Simulation summary

Cs2ZrI3Cl3 (space group R3m) by r2SCAN+rVV10 -> total magnetic moment per atom 0.00 Bohr magnetons per atom
PtTaS2 (space group P63/mmc) by r²SCAN -> total magnetic moment per atom 0.00 Bohr magnetons per atom
Sr2ScAsS2 (space group I4/mmm) by r²SCAN -> total magnetic moment per atom 0.00 Bohr magnetons per atom
Li2AuP (space group Cmcm) by r2SCAN+rVV10 -> total magnetic moment per atom 0.00 Bohr magnetons per atom
LiMgCl3 (space group C2/m) by r2SCAN+rVV10 -> total magnetic moment per atom 0.00 Bohr magnetons per atom
CoNi3Al4 (space group Im-3m) by DFT-LDA -> total magnetic moment per atom 0.00 Bohr magnetons per atom
Bi2GeO5 (space group Cmc2_1) by r²SCAN -> total magnetic moment per atom 0.00 Bohr magnetons per atom
HoTiTaO6 (space group Pna2_1) by r²SCAN (remark: 4f moments left out) -> total magnetic moment per atom 0.00 Bohr magnetons per atom
KTlF2 (space group P2_1/c) by r2SCAN+rVV10 -> total magnetic moment per atom 0.00 Bohr magnetons per atom
Ba2SnTe3 (space group Imm2) by r2SCAN+rVV10 -> total magnetic moment per atom 0.00 Bohr magnetons per atom
K2S2O7 (space group C2/c) by r²SCAN -> total magnetic moment per atom 0.00 Bohr magnetons per atom
Zr5NiAl2 (space group I4/mcm) by r2SCAN+rVV10 (remark: the magnetic order is undecided) -> total magnetic moment per atom 0.31 Bohr magnetons per atom
Cs2PtHg (space group Cmcm) by GGA-PBE -> total magnetic moment per atom 0.00 Bohr magnetons per atom
LiRuIn2 (space group Fm-3m) by GGA-PBE -> total magnetic moment per atom 0.00 Bohr magnetons per atom
TiNi2Zn2 (space group I4/mmm) by GGA-PBE -> total magnetic moment per atom 0.00 Bohr magnetons per atom
Bi2HgS4 (space group Fd-3m) by r²SCAN -> total magnetic moment per atom 0.00 Bohr magnetons per atom
MoCl3 (space group R-3c) by r2SCAN+U+rVV10 (remark: the magnetic order is undecided) -> total magnetic moment per atom 0.75 Bohr magnetons per atom
Nb3Mn2Ge3O (space group P63/mcm) by r²SCAN -> total magnetic moment per atom 0.00 Bohr magnetons per atom
TaMnB (space group P-62m) by GGA-PBE -> total magnetic moment per atom 0.00 Bohr magnetons per atom
CaMg2GaN3 (space group P6_3/mmc) by r²SCAN -> total magnetic moment per atom 0.00 Bohr magnetons per atom
NaCaRh4 (space group F-43m) by r²SCAN -> total magnetic moment per atom 0.21 Bohr magnetons per atom
tetragonal Cu2S by r2SCAN+rVV10 -> total magnetic moment per atom 0.00 Bohr magnetons per atom
NiMn(HF2)2F2 (space group P21/c) by r2SCAN+U -> total magnetic moment per atom 0.30 Bohr magnetons per atom
CsAuZn (space group P4/nmm) by r²SCAN -> total magnetic moment per atom 0.00 Bohr magnetons per atom
SnP6S (space group Cm) by optB86b-vdW -> total magnetic moment per atom 0.00 Bohr magnetons per atom
NaSi2H (space group P3m1) by r2SCAN+rVV10 -> total magnetic moment per atom 0.00 Bohr magnetons per atom
Ge2SeS3 (space group C2) by r2SCANh -> total magnetic moment per atom 0.00 Bohr magnetons per atom
LiIrAs2 (space group Pnnm) by r²SCAN -> total magnetic moment per atom 0.00 Bohr magnetons per atom
Na2S2O8 (space group P-1) by r²SCAN -> total magnetic moment per atom 0.00 Bohr magnetons per atom
TiTaZn (space group I4mm) by r²SCAN (remark: the magnetic order is undecided) -> total magnetic moment per atom 0.00 Bohr magnetons per atom
cubic perovskite KMgF3 by GGA-PBE -> total magnetic moment per atom 0.00 Bohr magnetons per atom
Rb3Au3Sb2 (space group R-3m) by r²SCAN -> total magnetic moment per atom 0.00 Bohr magnetons per atom